r²SCAN+U predicts that FeInF6 [P-31c] has a bulk over shear modulus of 1.41, a longitudinal sound speed of 4.41 km/s, a transverse sound speed of 2.66 km/s, a mean sound speed of 2.94 km/s, a Debye temperature of 371 K and a minimum lattice thermal conductivity of 0.97 W/(m K).